Simulation summary

1. MnNa₈O₆ (space group P6₃cm): PBE+U unit-cell volume (30 atoms) 448.5 Å³
2. Cd₁₅Hg₁₆Ag₄Pd₁₄S₁₀ (space group P4̄m2): r2SCAN+rVV10 unit cell volume (59 atoms) 1209 Å³
3. AuSc (space group P4/nmm): r2SCAN-L conventional cell volume 82.06 Å³, number of atoms in the cell 4, volume per atom 20.51 Å³
4. ZnRuCoB₂ (space group Amm2): r2SCAN+rVV10 volume of the unit cell 97.10 Å³, number of formula units Z 2
5. Al₂Ta₃Zr (space group Fmm2): DFT (PBEsol) cell volume 422.4 Å³, number of atoms in the cell 24, volume per atom 17.60 Å³
6. Heusler MnCo2Sb (space group Fm-3m): TM cell volume V 209.3 Å³, number of atoms in the cell 16, volume per atom 13.08 Å³
7. InPd (space group Pm3̄m): DFT (PBEsol) cell volume 34.25 Å³, number of formula units Z 1
8. Al₄CdSb₄Se (space group R3m): DFT (r2SCAN) cell volume (hexagonal axes) 882.1 Å³, number of atoms in the cell 30
9. CrVF5 (space group C2/c): DFT (PBE) unit cell volume (28 atoms) 401.5 Å³
10. ordered SnS₀.₂Se₁.₈ (space group P3m1): PBE+D3(BJ) volume of the conventional unit cell 379.0 Å³, number of atoms in the cell 15
11. Ag₃PO₄ (space group R3c): DFT (r2SCAN) unit cell volume (hexagonal axes) 655.1 Å³, number of atoms in the cell 48
12. Zn₂RuRe₂P₃ (space group P2/m): r2SCAN+rVV10 cell volume (64 atoms) 895.4 Å³
13. La4ZnIn3 (space group P4/mmm): DFT (r2SCAN) cell volume (Z = 1) 238.6 Å³, volume per atom 29.83 Å³
14. TaMgN₂ (space group P4/mmm): rMS-RPBEl volume of the unit cell (4 atoms) 41.05 Å³, volume per atom 10.26 Å³
15. Re2MoS4Se2 (space group P-6m2): HSE06+D3(BJ) (remark: doubtful) conventional cell volume 163.4 Å³, number of formula units Z 1
16. Ba2ZnF6 (space group I4/mmm): hybrid DFT (HSE06) unit-cell volume (Z = 2) 277.4 Å³, volume per atom 15.41 Å³